AgAu$_{7}$Ga$_{2}$Sb$_{2}$ (I4/mmm, No. 139)
functional: r2SCAN
states at the Fermi level: 0.40 per eV per atom

Pd8Cu2S (Immm)
functional: r2SCAN
states at the Fermi level: 0.63 per eV per atom